{"formula": "I4/mcm CuAl2(110) on F-43m NbFeSb(110)", "xc": "r2SCAN+rVV10 with HSE06 band edges", "remark": "this method failed a lab check: a barrier's change between two metals on one substrate", "electron barrier [eV]": 0.53, "hole barrier [eV]": 0.73}
{"formula": "hexagonal C (0001) deposited on cubic ZrO2 (111)", "xc": "r2SCAN+rVV10 with HSE06 band edges", "remark": "this method failed a lab check: a barrier's change between two metals on one substrate", "electron barrier [eV]": 1.42, "hole barrier [eV]": 3.57}
{"formula": "FeAl3Si2 (100) deposited on monoclinic ZrO2 (110)", "xc": "r2SCAN+rVV10 with HSE06 band edges", "remark": "this method failed a lab check: a barrier's change between two metals on one substrate", "electron barrier [eV]": 1.17, "hole barrier [eV]": 4.03}
{"formula": "Cu (110) deposited on InAs (110)", "xc": "r2SCAN+rVV10 with HSE06 band edges", "remark": "this method failed a lab check: a barrier's change between two metals on one substrate", "electron barrier [eV]": -0.477, "hole barrier [eV]": 0.768, "measured": "Cu on InAs: Schottky barrier for holes = 0.38 eV ((110) face, 80 K, p-type, atomically clean or etched surface)"}